Computed values

When Fe3AuN (Pm-3m) is calculated with r2SCAN, the lowest antisite pair formation energy is 2.13 eV.
We ran r2SCAN on MgNiSi2 (P21/m) and found that its lowest antisite pair formation energy is 1.23 eV.
When Ti₁₀Ge₇ (P3̄1m, #162) (elements: metals) is calculated with r2SCAN, the lowest antisite pair formation energy is 3.57 eV.
When Tl₂Ni₃S₄ (Fmmm, #69) is calculated with r2SCAN+rVV10, the lowest antisite pair formation energy is 2.99 eV.